First-principles data

Formula, Space group, Functional, Unscreened plasma energy of free electrons [eV], Least unscreened plasma energy over polarisations [eV], Lowest plasmon [eV], Plasmonic quality −ε1/ε2 at 633 nm, Sunlight absorbed by an opaque piece [%], Daylight through a 10 nm film [%]
tetragonal Sc₃Au₂In, "P4/mmm, No. 123", DFT-r2SCAN, 4.32, 4.07, 12.17, 0.06, 46, 36